formula, symmetry, method, result
SrCa2Mg9, R-3m, r2SCAN, maximum ρλ over the transport axes 17.0 ×10⁻¹⁶ Ω m²
interface of Al0.0625Ga0.9375N with Al0.6875Ga0.3125N grown on GaN(10−10), -, HSE06 + SOC, conduction band offset of Al0.6875Ga0.3125N with respect to Al0.0625Ga0.9375N 0.628 eV; theoretical band gap Eg of Al0.0625Ga0.9375N 3.32 eV; theoretical band gap Eg of Al0.6875Ga0.3125N 4.28 eV
Na8As2Te, R-3m, r2SCAN, rigidity modulus 15 GPa; modulus of elasticity 36 GPa
Nb4Pt, C2/m, r2SCAN, maximum ρλ over the transport axes 11.0 ×10⁻¹⁶ Ω m²